Simulation summary

SrBe2AsP (space group I4mm)
functional: r2SCAN
me* in the ab plane: 0.43 m0
conduction-band effective mass along c: 2.3 m0